| Formula | Symmetry | System | Theory | Result |
|---|---|---|---|---|
| Co3NiN (cobalt nickel nitride) | Pm-3m, no. 221 | - | r²SCAN | mean Bader basin volume (Co) 10.2 Å³; mean Bader basin volume (Ni) 12.5 Å³; mean Bader basin volume (N) 7.7 Å³ |
| NaTl4F12 | I4/mmm | - | r²SCAN | magnetic moment 0.00 μB per atom |
| Li3MnSb4O12 | P1 | - | r²SCAN+U | sizes of spin moments (with spin-orbit coupling, Mn) 4.12 μB |
| P6_3/mmc V2AlC(0001)/P2_12_12_1 BaGeO3(001) interface | - | - | r²SCAN+rVV10 | shortest distance across 1.90 Å; interface dipole 2.69 eV |
| ordered GaSb0.75As0.25(110) slab | I-42m, no. 121 | - | r²SCAN+rVV10 | surface energy 0.71 J/m² |
| FeRh4Si2 (iron rhodium silicide) | R-3m, no. 166 | (0001) surface, 6.6 Å film | SOGGA | work function 4.48 eV |
| Ca4Ir7Sb6 (calcium iridium antimonide) | Im-3m, no. 229 | - | r²SCAN | phonon-limited resistivity at 300 K 97.0 μΩ cm |
| ordered In0.5Al0.5P | I-42d, no. 122 | +3% biaxial strain in the (001) plane, other dimensions held | rVV10 | lowest optical phonon at the zone centre (negative if imaginary) 83.53 cm⁻¹ |